I4/mmm TiAl3(001) deposited on P2_13 CoSi(100) was studied in r2SCAN+rVV10, where its interface separation energy equals 3.62 J m⁻², its shortest interfacial contact distance equals 2.17 Å and its junction contact potential equals -0.310 eV.

Antisite strontium on the lutetium sublattice (Sr_Lu) in SrLuCuS3 in Cmcm, no. 63 (in the growth that favours it most) was studied in r2SCAN with HSE06 band edges, where its ΔEf(q = 0) with the Fermi energy at the VBM equals 1.45 eV and its ΔEf(q = -1) with the Fermi energy at the VBM equals 1.50 eV.